First-principles data

* tetragonal Co5CuGa4 (P4/mmm): HSEsol (remark: other calculations of this phase find no net moment) total magnetic moment 6.03 μB/formula unit